Simulation summary

When magnesium hexafluorogermanate (MgGeF6) (R-3, #148) (T = 300 K) is calculated with DFT (r2SCAN), the phononic part of the thermal conductivity for heat flow along the crystallographic a axis is 7.1 W/m·K, the phonon thermal conductivity along b is 7.1 W/m·K and the κ_ph ∥ c is 9.6 W/m·K.
We ran DFT (r2SCAN) on Ag2MnCr2S6 (C2/m) (at 300 K) and found that its phononic part of the thermal conductivity for heat flow along the crystallographic a axis is 6.9 W/m·K, its phonon thermal conductivity along b is 6.8 W/m·K and its κ_ph ∥ c is 4.5 W/m·K.
When Cu2Ga2SeS3 (C2) (at 300 K) is calculated with DFT (r2SCAN), the κ_L is 9.1 W/m·K, the κ_L (isotopically pure) is 9.1 W/m·K, the κ_L at 100 nm grain size is 3.5 W/m·K, the lattice thermal diffusivity α_L is 4.7 mm²/s, the C_V is 1.95 MJ/(m³ K) and the heat-capacity-weighted anharmonic phonon linewidth as a percentage of frequency is 2.5.
When Na3Mg2UTe6 (C2/m, #12) (T = 300 K) is calculated with r2SCAN+rVV10, the κ_L is 1.0 W/m·K, the κ_L (isotopically pure) is 1.1 W/m·K, the κ_L at 100 nm grain size is 0.86 W/m·K, the lattice thermal diffusivity α_L is 0.77 mm²/s, the C_V is 1.37 MJ/(m³ K) and the heat-capacity-weighted anharmonic phonon linewidth as a percentage of frequency is 4.6.
When Ce3CuSiS7 (P63, #173) (T = 600 K) is calculated with DFT (r2SCAN), the κ_L is 1.2 W/m·K, the κ_L (isotopically pure) is 1.2 W/m·K, the κ_L at 100 nm grain size is 0.96 W/m·K, the lattice thermal diffusivity α_L is 0.67 mm²/s, the C_V is 1.82 MJ/(m³ K) and the heat-capacity-weighted anharmonic phonon linewidth as a percentage of frequency is 4.2.
When YVOSe2 (C2/m, #12) (T = 600 K) is calculated with DFT (r2SCAN), the phononic part of the thermal conductivity for heat flow along the crystallographic a axis is 1.6 W/m·K, the phonon thermal conductivity along b is 2.1 W/m·K and the κ_ph ∥ c is 1.3 W/m·K.
We ran r2SCAN+U on MgFe2PdO6 (R3, #146) (T = 600 K) and found that its κ_L is 6.2 W/m·K, its κ_L (isotopically pure) is 6.2 W/m·K, its κ_L at 100 nm grain size is 4.4 W/m·K, its lattice thermal diffusivity α_L is 1.7 mm²/s, its C_V is 3.71 MJ/(m³ K) and its heat-capacity-weighted anharmonic phonon linewidth as a percentage of frequency is 3.0.
When Mn2FeCr3O8 (R-3m, #166) (T = 300 K) is calculated with r2SCAN+U, the phononic part of the thermal conductivity for heat flow along the crystallographic a axis is 26 W/m·K, the phonon thermal conductivity along b is 26 W/m·K and the κ_ph ∥ c is 26 W/m·K.
We ran DFT (r2SCAN) on calcium orthogermanate (Ca2GeO4) (Fddd, #70) (T = 600 K) and found that its phononic part of the thermal conductivity for heat flow along the crystallographic a axis is 3.2 W/m·K, its phonon thermal conductivity along b is 3.9 W/m·K and its κ_ph ∥ c is 4.2 W/m·K.
When zinc tellurite (ZnTeO3) (Pbca, #61) (T = 300 K) is calculated with DFT (r2SCAN), the phononic part of the thermal conductivity for heat flow along the crystallographic a axis is 2.0 W/m·K, the phonon thermal conductivity along b is 1.8 W/m·K and the κ_ph ∥ c is 1.3 W/m·K.
When Ba3Sr3As4P2 (P-62m, #189) (T = 300 K) is calculated with r2SCAN+rVV10, the κ_L is 2.7 W/m·K, the κ_L (isotopically pure) is 2.7 W/m·K, the κ_L at 100 nm grain size is 1.9 W/m·K, the lattice thermal diffusivity α_L is 2.2 mm²/s, the C_V is 1.23 MJ/(m³ K) and the heat-capacity-weighted anharmonic phonon linewidth as a percentage of frequency is 1.8.
We ran r2SCAN+rVV10 on gallium(II) sulfide (GaS) (P-6m2, #187) (T = 600 K) and found that its κ_L is 12 W/m·K, its κ_L (isotopically pure) is 13 W/m·K, its κ_L at 100 nm grain size is 7.3 W/m·K, its lattice thermal diffusivity α_L is 6.5 mm²/s, its C_V is 1.87 MJ/(m³ K) and its heat-capacity-weighted anharmonic phonon linewidth as a percentage of frequency is 1.2.
When Ba2MgZrS5 (Cmc21) (at 300 K) is calculated with r2SCAN+rVV10, the phononic part of the thermal conductivity for heat flow along the crystallographic a axis is 2.5 W/m·K, the phonon thermal conductivity along b is 1.0 W/m·K and the κ_ph ∥ c is 1.1 W/m·K.
We ran DFT (r2SCAN) on Cd4OS3 (Pmn21, #31) (T = 300 K) and found that its κ_L is 5.3 W/m·K, its κ_L (isotopically pure) is 5.4 W/m·K, its κ_L at 100 nm grain size is 2.9 W/m·K, its lattice thermal diffusivity α_L is 3.2 mm²/s, its C_V is 1.66 MJ/(m³ K) and its heat-capacity-weighted anharmonic phonon linewidth as a percentage of frequency is 1.1.
Experiment gives TeO2 (paratellurite, P41212) a thermal conductivity of 3 W/(m K) (in the basal plane) and a thermal conductivity of 3 W/(m K) (single crystal). We ran DFT (r2SCAN) on tellurium dioxide (TeO2) (C2, #5) (T = 300 K) and found that its phononic part of the thermal conductivity for heat flow along the crystallographic a axis is 1.4 W/m·K, its phonon thermal conductivity along b is 0.99 W/m·K and its κ_ph ∥ c is 1.8 W/m·K.
When tin(II) monofluorophosphate (SnPO3F) (P21/c, #14) (T = 300 K) is calculated with r2SCAN+rVV10, the κ_L is 1.4 W/m·K, the κ_L (isotopically pure) is 1.4 W/m·K, the κ_L at 100 nm grain size is 1.1 W/m·K, the lattice thermal diffusivity α_L is 0.69 mm²/s, the C_V is 2.00 MJ/(m³ K) and the heat-capacity-weighted anharmonic phonon linewidth as a percentage of frequency is 2.8.
We ran DFT (r2SCAN) on ordered Mg0.5Zn0.5O (Pna21, #33) (T = 300 K) and found that its κ_L is 25 W/m·K, its κ_L (isotopically pure) is 27 W/m·K, its κ_L at 100 nm grain size is 11 W/m·K, its lattice thermal diffusivity α_L is 9.5 mm²/s, its C_V is 2.68 MJ/(m³ K) and its heat-capacity-weighted anharmonic phonon linewidth as a percentage of frequency is 0.87.
When KMnSb (P4/nmm, #129) (T = 300 K) is calculated with r2SCAN+rVV10, the phononic part of the thermal conductivity for heat flow along the crystallographic a axis is 4.5 W/m·K, the phonon thermal conductivity along b is 4.5 W/m·K and the κ_ph ∥ c is 1.6 W/m·K.
We ran r2SCAN+rVV10 on Hg2GeO4 (Fddd, #70) (T = 300 K) and found that its phononic part of the thermal conductivity for heat flow along the crystallographic a axis is 2.5 W/m·K, its phonon thermal conductivity along b is 1.5 W/m·K and its κ_ph ∥ c is 5.1 W/m·K.
When Ca3Al3NbSi2O14 (P321, #150) (T = 300 K) is calculated with DFT (r2SCAN), the phononic part of the thermal conductivity for heat flow along the crystallographic a axis is 1.7 W/m·K, the phonon thermal conductivity along b is 1.7 W/m·K and the κ_ph ∥ c is 2.0 W/m·K.
When Mn2FeGe5 (P-4n2) (at 600 K) is calculated with DFT (r2SCAN) (remark: metallic, and in good metals electrons carry most of the heat; the lattice part leaves out scattering by electrons, so may be too high), the κ_L is 1.3 W/m·K, the κ_L (isotopically pure) is 1.3 W/m·K, the κ_L at 100 nm grain size is 1.2 W/m·K, the lattice thermal diffusivity α_L is 0.45 mm²/s, the C_V is 2.81 MJ/(m³ K) and the heat-capacity-weighted anharmonic phonon linewidth as a percentage of frequency is 4.8.
When AgNiGaF6 (P-31c, #163) (T = 600 K) is calculated with r2SCAN+U, the phononic part of the thermal conductivity for heat flow along the crystallographic a axis is 1.5 W/m·K, the phonon thermal conductivity along b is 1.5 W/m·K and the κ_ph ∥ c is 0.65 W/m·K.
When aluminum phosphite (Al2(HPO3)3) (P63/m, #176) (T = 300 K) is calculated with DFT (r2SCAN), the phononic part of the thermal conductivity for heat flow along the crystallographic a axis is 2.8 W/m·K, the phonon thermal conductivity along b is 2.8 W/m·K and the κ_ph ∥ c is 13 W/m·K.
When lanthanum dioxymonocyanamide (La2O2(CN2)) (P-3m1, #164) (T = 300 K) is calculated with DFT (r2SCAN), the κ_L is 7.2 W/m·K, the κ_L (isotopically pure) is 7.2 W/m·K, the κ_L at 100 nm grain size is 5.3 W/m·K, the lattice thermal diffusivity α_L is 3.8 mm²/s, the C_V is 1.89 MJ/(m³ K) and the heat-capacity-weighted anharmonic phonon linewidth as a percentage of frequency is 3.7.
When BaLa2Se4 (Pnma) (at 600 K) is calculated with r2SCAN+rVV10, the phononic part of the thermal conductivity for heat flow along the crystallographic a axis is 0.63 W/m·K, the phonon thermal conductivity along b is 1.1 W/m·K and the κ_ph ∥ c is 0.69 W/m·K.
We ran r2SCAN+rVV10 on germanium phosphide (GeP) (R-3m, #166) (T = 600 K) and found that its κ_L is 21 W/m·K, its κ_L (isotopically pure) is 23 W/m·K, its κ_L at 100 nm grain size is 11 W/m·K, its lattice thermal diffusivity α_L is 11 mm²/s, its C_V is 1.83 MJ/(m³ K) and its heat-capacity-weighted anharmonic phonon linewidth as a percentage of frequency is 0.85.
When magnesium selenite (MgSeO3) (Pnma, #62) (T = 300 K) is calculated with DFT (r2SCAN), the phononic part of the thermal conductivity for heat flow along the crystallographic a axis is 6.3 W/m·K, the phonon thermal conductivity along b is 6.2 W/m·K and the κ_ph ∥ c is 6.0 W/m·K.
We ran r2SCAN+U on pyrochlore Tm2Mn2O7 (T = 300 K) and found that its κ_L is 4.2 W/m·K, its κ_L (isotopically pure) is 4.2 W/m·K, its κ_L at 100 nm grain size is 3.0 W/m·K, its lattice thermal diffusivity α_L is 1.5 mm²/s, its C_V is 2.87 MJ/(m³ K) and its heat-capacity-weighted anharmonic phonon linewidth as a percentage of frequency is 2.6.
We ran r2SCAN+U on VSiF6 (R-3, #148) (T = 600 K) and found that its phononic part of the thermal conductivity for heat flow along the crystallographic a axis is 3.6 W/m·K, its phonon thermal conductivity along b is 3.6 W/m·K and its κ_ph ∥ c is 4.6 W/m·K.
When LiBa2B5O10 (P21/m) (at 300 K) is calculated with DFT (r2SCAN), the κ_L is 2.0 W/m·K, the κ_L (isotopically pure) is 2.1 W/m·K, the κ_L at 100 nm grain size is 1.7 W/m·K, the lattice thermal diffusivity α_L is 0.97 mm²/s, the C_V is 2.06 MJ/(m³ K) and the heat-capacity-weighted anharmonic phonon linewidth as a percentage of frequency is 2.4.
When Sr3InP3 (Pnma, #62) (T = 600 K) is calculated with r2SCAN+rVV10, the κ_L is 1.1 W/m·K, the κ_L (isotopically pure) is 1.1 W/m·K, the κ_L at 100 nm grain size is 0.94 W/m·K, the lattice thermal diffusivity α_L is 0.74 mm²/s, the C_V is 1.49 MJ/(m³ K) and the heat-capacity-weighted anharmonic phonon linewidth as a percentage of frequency is 3.9.
We ran DFT (r2SCAN) on LaCrS3 (Pnma, #62) (T = 600 K) and found that its κ_L is 2.5 W/m·K, its κ_L (isotopically pure) is 2.5 W/m·K, its κ_L at 100 nm grain size is 2.0 W/m·K, its lattice thermal diffusivity α_L is 1.2 mm²/s, its C_V is 2.04 MJ/(m³ K) and its heat-capacity-weighted anharmonic phonon linewidth as a percentage of frequency is 2.2.